DFT results

Crystal; Symmetry; Theory; Result; measured
cooperite (PtS); -; HSE06; formation energy -0.6 eV per atom; formation enthalpy = -81.6 kJ/mol (cooperite)
ZrTaAs; #62; r²SCAN; "interband ε2 (3 eV) 15; interband ε2 (5 eV) 12"; -